Computed values

1. CoMnO5As (space group C2/c): DFT (r2SCAN) V/N 11.8 Å³/atom